cubic Si3Y4 (#220), point defect Se(i) by r²SCAN (remark: with the framework broken) → binding energy for single-Se insertion 0.64 eV